| compound | space group | method | volume of the unit cell (64 atoms) [Å³] | volume per atom [Å³] |
|---|---|---|---|---|
| CoIn₈(PF₆)₇F₆ | P-1 | r²SCAN | 946.6 | 14.79 |